At the DFT-r2SCAN level, ZnGaAl2Sb4 in I-42m, #121 shows a unit cell volume of 462.1 Å³, a number of formula units Z of 2 and a volume per atom of 28.88 Å³.

At the DFT-r2SCAN level, RuRhGa2 in P4/mmm, #123 shows a unit cell volume (Z = 1) of 53.80 Å³.

According to PBEsol+U, Zn2STe in R3m has a unit cell volume (hexagonal axes) of 272.8 Å³, a number of formula units Z of 3 and a volume per atom of 22.73 Å³.

According to DFT-PBEsol, LiBaBi in P-6m2, #187 has a unit cell volume of 97.95 Å³ and a number of atoms in the cell of 3.

At the PET-OMAD-S (machine-learned potential) level, Li2TaNbO6 in R-3 shows a unit cell volume (hexagonal axes) of 317.0 Å³ and a number of formula units Z of 3.

At the DFT-r2SCAN level, SnSe in P213 shows a unit cell volume (8 atoms) of 229.4 Å³.

According to PET-OMAD-S (machine-learned potential), PtAuBi2 in R-3m, #166 (remark: doubtful: it relaxed to a cell whose proportions differ from the given one's by over 8%) has a unit cell volume (hexagonal axes, Z = 3) of 286.3 Å³.

At the PET-OMat-S (machine-learned potential) level, Ga4AlP5 in I-4 shows a unit cell volume (20 atoms) of 417.5 Å³.